When Ga_i in HfTiN2 (R-3m) is calculated with r²SCAN, the Δμ_tot of the cell upon incorporation of a single Ga atom is 0.00 μB.